Computed values

| Crystal | Space group | Method | Result |
|---|---|---|---|
| Ba3PtAu2As3 | #155 | PET-MAD-S 1.6 (machine-learned potential) | unit cell volume (hexagonal axes, Z = 3) 730.4 Å³ |
| PdNi3Ge2Si2 | #6 | DFT (PBE) | cell volume V 109.8 Å³; number of atoms in the cell 8 |
| Mn3FeZn2Al2 | #69 | DFT (PBEsol) | unit cell volume 401.6 Å³; number of formula units Z 4 |
| Sr2LaTi3O9 | #165 | r2SCAN meta-GGA | cell volume (30 atoms) 360.3 Å³ |
| Ru5Rh | #155 | DFT (PBEsol) | unit cell volume (hexagonal axes, 18 atoms) 240.1 Å³ |
| BaNb2O6 | #123 | r2SCAN meta-GGA | volume of the unit cell 127.7 Å³; number of formula units Z 1 |
| TaV3S4Se4 | #156 | rVV10 | unit-cell volume 239.4 Å³; number of atoms in the cell 12 |
| Li7Zn2F11 | P1 | r2SCAN meta-GGA | unit cell volume 188.6 Å³; number of atoms in the cell 20 |
| AlGaAs2 | Pm | PET-OMAD-S (machine-learned potential) | volume of the unit cell 365.2 Å³; number of formula units Z 4; volume per atom 22.83 Å³ |
| HfGeS | #129 | DFT-LDA | cell volume (Z = 2) 99.21 Å³ |
| TlHg2GaSe4 | I222 | r2SCAN meta-GGA | unit-cell volume (16 atoms) 470.7 Å³ |
| Ti2MoN4 | #65 | r2SCAN meta-GGA | cell volume V 148.0 Å³; number of atoms in the cell 14 |